DFT results

PuCoC2 (space group Amm2) | r²SCAN | energy above the convex hull: 6 meV/atom | atomisation energy per atom: 6.02 eV per atom | electronic DOS g(E_F): 0.32 per eV per atom | Sommerfeld parameter γ from the bare DOS at E_F: 3.00 mJ/(mol K²) | mass density: 11.04 g/cm^3 | formation energy with SOC: -0.224 eV per atom
monoclinic Cu6MnGe2 (space group C2/m, #12) | r²SCAN | energy above the convex hull: 95 meV/atom | atomisation energy per atom: 3.76 eV per atom | electronic DOS g(E_F): 0.32 per eV per atom | Sommerfeld parameter γ from the bare DOS at E_F: 6.75 mJ/(mol K²) | mass density: 8.20 g/cm^3
La11Ni4Sn6 (space group C2/m) | r²SCAN | energy above the convex hull: 6 meV/atom | atomisation energy per atom: 4.59 eV per atom | electronic DOS g(E_F): 0.48 per eV per atom | Sommerfeld parameter γ from the bare DOS at E_F: 23.7 mJ/(mol K²) | mass density: 6.60 g/cm^3 | formation energy with SOC: -0.716 eV per atom
cubic Pd4Ag3YO12 (space group Im-3, #204) | r²SCAN | energy above the convex hull: 72 meV/atom | atomisation energy per atom: 3.96 eV per atom | electronic DOS g(E_F): 0.47 per eV per atom | Sommerfeld parameter γ from the bare DOS at E_F: 22.2 mJ/(mol K²) | mass density: 7.56 g/cm^3
tetragonal Pd2Rh4Hf2B (space group I4/mmm, #139) | r²SCAN | energy above the convex hull: 12 meV/atom | atomisation energy per atom: 6.30 eV per atom | electronic DOS g(E_F): 0.52 per eV per atom | Sommerfeld parameter γ from the bare DOS at E_F: 11.07 mJ/(mol K²) | mass density: 12.7 g/cm^3 | formation energy with SOC: -0.871 eV per atom
trigonal SnEuTeO6 (space group P312, #149) | r²SCAN | energy above the convex hull: 55 meV/atom | atomisation energy per atom: 4.69 eV per atom | electronic DOS g(E_F): 0.34 per eV per atom | Sommerfeld parameter γ from the bare DOS at E_F: 7.11 mJ/(mol K²) | mass density: 6.34 g/cm^3 | formation energy with SOC: -1.932 eV per atom
orthorhombic AuPt3Th4 (space group Imm2, #44) | r²SCAN | energy above the convex hull: 0.0 meV/atom | atomisation energy per atom: 6.68 eV per atom | electronic DOS g(E_F): 0.64 per eV per atom | Sommerfeld parameter γ from the bare DOS at E_F: 12.16 mJ/(mol K²) | mass density: 14.1 g/cm^3 | formation energy with SOC: -1.166 eV per atom
tetragonal ZnCoSc2C (space group P4/mmm, #123) | r²SCAN | energy above the convex hull: 51 meV/atom | atomisation energy per atom: 4.81 eV per atom | electronic DOS g(E_F): 0.47 per eV per atom | Sommerfeld parameter γ from the bare DOS at E_F: 5.55 mJ/(mol K²) | mass density: 4.99 g/cm^3
hexagonal Al3Au2PtZr3 (space group P-62m, #189) | r²SCAN | energy above the convex hull: 0.0 meV/atom | atomisation energy per atom: 5.38 eV per atom | electronic DOS g(E_F): 0.32 per eV per atom | Sommerfeld parameter γ from the bare DOS at E_F: 6.84 mJ/(mol K²) | mass density: 9.55 g/cm^3 | formation energy with SOC: -0.923 eV per atom
monoclinic URb2Cs3S6 (space group C2/m, #12) | r²SCAN+rVV10 | energy above the convex hull: 68 meV/atom | atomisation energy per atom: 3.76 eV per atom | electronic DOS g(E_F): 0.81 per eV per atom | Sommerfeld parameter γ from the bare DOS at E_F: 22.9 mJ/(mol K²) | mass density: 4.02 g/cm^3 | formation energy with SOC: -1.403 eV per atom
rhombohedral Al7Ag2Mg3 (space group R-3m, #166) | r²SCAN | energy above the convex hull: 83 meV/atom | atomisation energy per atom: 3.00 eV per atom | electronic DOS g(E_F): 0.32 per eV per atom | Sommerfeld parameter γ from the bare DOS at E_F: 9.0 mJ/(mol K²) | mass density: 3.61 g/cm^3
TiCoNiGa (space group F-43m) | r²SCAN | energy above the convex hull: 0.0 meV/atom | atomisation energy per atom: 4.77 eV per atom | electronic DOS g(E_F): 0.21 per eV per atom | Sommerfeld parameter γ from the bare DOS at E_F: 1.96 mJ/(mol K²) | mass density: 7.82 g/cm^3
cubic AlCoFe2 (space group F-43m, #216) | r²SCAN | energy above the convex hull: 69 meV/atom | atomisation energy per atom: 4.63 eV per atom | electronic DOS g(E_F): 0.80 per eV per atom | Sommerfeld parameter γ from the bare DOS at E_F: 7.52 mJ/(mol K²) | mass density: 7.04 g/cm^3
Hf4CuGa3 (space group Pmm2) | r²SCAN | energy above the convex hull: 47 meV/atom | atomisation energy per atom: 5.19 eV per atom | electronic DOS g(E_F): 0.69 per eV per atom | Sommerfeld parameter γ from the bare DOS at E_F: 13.04 mJ/(mol K²) | mass density: 11.28 g/cm^3 | formation energy with SOC: -0.461 eV per atom
trigonal MoNb2Ti6 (space group P-3m1, #164) | r²SCAN | energy above the convex hull: 59 meV/atom | atomisation energy per atom: 5.15 eV per atom | electronic DOS g(E_F): 1.27 per eV per atom | Sommerfeld parameter γ from the bare DOS at E_F: 27.00 mJ/(mol K²) | mass density: 6.12 g/cm^3
Sc5Mg2Co2Pd (space group P4/mbm) | r²SCAN | energy above the convex hull: 92 meV/atom | atomisation energy per atom: 3.98 eV per atom | electronic DOS g(E_F): 0.68 per eV per atom | Sommerfeld parameter γ from the bare DOS at E_F: 16.1 mJ/(mol K²) | mass density: 4.23 g/cm^3
monoclinic TaAmYb2O6 (space group P21/c, #14) | r²SCAN | energy above the convex hull: 90 meV/atom | atomisation energy per atom: 6.41 eV per atom | electronic DOS g(E_F): 0.86 per eV per atom | Sommerfeld parameter γ from the bare DOS at E_F: 20.2 mJ/(mol K²) | mass density: 10.49 g/cm^3 | formation energy with SOC: -3.285 eV per atom
TiNi5 (space group Cmmm) | r²SCAN | energy above the convex hull: 47 meV/atom | atomisation energy per atom: 4.92 eV per atom | electronic DOS g(E_F): 1.00 per eV per atom | Sommerfeld parameter γ from the bare DOS at E_F: 14.16 mJ/(mol K²) | mass density: 8.50 g/cm^3
tetragonal RuNiSc4 (space group P4/mmm, #123) | r²SCAN | energy above the convex hull: 37 meV/atom | atomisation energy per atom: 4.89 eV per atom | electronic DOS g(E_F): 0.47 per eV per atom | Sommerfeld parameter γ from the bare DOS at E_F: 6.72 mJ/(mol K²) | mass density: 4.80 g/cm^3
Chevrel-phase Mo6CuSe8 | r²SCAN | energy above the convex hull: 62 meV/atom | atomisation energy per atom: 4.40 eV per atom | electronic DOS g(E_F): 0.66 per eV per atom | Sommerfeld parameter γ from the bare DOS at E_F: 23.2 mJ/(mol K²) | mass density: 6.84 g/cm^3
hexagonal AuCu5 (space group P-62m, #189) | r²SCAN | energy above the convex hull: 28 meV/atom | atomisation energy per atom: 3.82 eV per atom | electronic DOS g(E_F): 0.32 per eV per atom | Sommerfeld parameter γ from the bare DOS at E_F: 4.44 mJ/(mol K²) | mass density: 11.34 g/cm^3 | formation energy with SOC: -0.008 eV per atom
tetragonal Sn3PtY (space group I4mm, #107) | r²SCAN | energy above the convex hull: 268 meV/atom | atomisation energy per atom: 4.36 eV per atom | electronic DOS g(E_F): 0.25 per eV per atom | Sommerfeld parameter γ from the bare DOS at E_F: 2.90 mJ/(mol K²) | mass density: 8.38 g/cm^3 | formation energy with SOC: -0.430 eV per atom
orthorhombic Au6Cu6Sc (space group Immm, #71) | r²SCAN | energy above the convex hull: 35 meV/atom | atomisation energy per atom: 3.90 eV per atom | electronic DOS g(E_F): 0.36 per eV per atom | Sommerfeld parameter γ from the bare DOS at E_F: 10.9 mJ/(mol K²) | mass density: 13.51 g/cm^3 | formation energy with SOC: -0.222 eV per atom
Y2CrGaC (space group P4/mmm) | r²SCAN | energy above the convex hull: 52 meV/atom | atomisation energy per atom: 4.89 eV per atom | electronic DOS g(E_F): 0.45 per eV per atom | Sommerfeld parameter γ from the bare DOS at E_F: 5.35 mJ/(mol K²) | mass density: 5.37 g/cm^3
tetragonal InAu3 (space group I4/mmm, #139) | r²SCAN | energy above the convex hull: 9 meV/atom | atomisation energy per atom: 3.30 eV per atom | electronic DOS g(E_F): 0.29 per eV per atom | Sommerfeld parameter γ from the bare DOS at E_F: 2.68 mJ/(mol K²) | mass density: 15.95 g/cm^3 | formation energy with SOC: -0.132 eV per atom
MgAg2Ga6 (space group P6/mmm) | r²SCAN | energy above the convex hull: 135 meV/atom | atomisation energy per atom: 2.64 eV per atom | electronic DOS g(E_F): 0.35 per eV per atom | Sommerfeld parameter γ from the bare DOS at E_F: 7.29 mJ/(mol K²) | mass density: 6.82 g/cm^3
cubic IrWNbTi (space group F-43m, #216) | r²SCAN | energy above the convex hull: 81 meV/atom | atomisation energy per atom: 7.01 eV per atom | electronic DOS g(E_F): 0.30 per eV per atom | Sommerfeld parameter γ from the bare DOS at E_F: 2.84 mJ/(mol K²) | mass density: 13.57 g/cm^3 | formation energy with SOC: -0.449 eV per atom
hexagonal AlTa2Hf2C3 (space group P63/mmc, #194) | r²SCAN | energy above the convex hull: 8 meV/atom | atomisation energy per atom: 7.73 eV per atom | electronic DOS g(E_F): 0.30 per eV per atom | Sommerfeld parameter γ from the bare DOS at E_F: 5.68 mJ/(mol K²) | mass density: 12.07 g/cm^3 | formation energy with SOC: -0.844 eV per atom
trigonal Ni2SeS3 (space group P-3m1, #164) | r²SCAN+rVV10 | energy above the convex hull: 85 meV/atom | atomisation energy per atom: 3.97 eV per atom | electronic DOS g(E_F): 0.41 per eV per atom | Sommerfeld parameter γ from the bare DOS at E_F: 5.82 mJ/(mol K²) | mass density: 5.00 g/cm^3
Pd4GaAl3 (space group R3) | r²SCAN | energy above the convex hull: 2 meV/atom | atomisation energy per atom: 4.61 eV per atom | electronic DOS g(E_F): 0.25 per eV per atom | Sommerfeld parameter γ from the bare DOS at E_F: 4.80 mJ/(mol K²) | mass density: 8.27 g/cm^3
tetragonal Ag4Pd2Ca (space group I4/mmm, #139) | r²SCAN | energy above the convex hull: 71 meV/atom | atomisation energy per atom: 3.35 eV per atom | electronic DOS g(E_F): 0.31 per eV per atom | Sommerfeld parameter γ from the bare DOS at E_F: 5.04 mJ/(mol K²) | mass density: 8.78 g/cm^3
orthorhombic ZnAu5Y6 (space group Cmmm, #65) | r²SCAN | energy above the convex hull: 30 meV/atom | atomisation energy per atom: 4.44 eV per atom | electronic DOS g(E_F): 0.51 per eV per atom | Sommerfeld parameter γ from the bare DOS at E_F: 14.5 mJ/(mol K²) | mass density: 9.53 g/cm^3 | formation energy with SOC: -0.859 eV per atom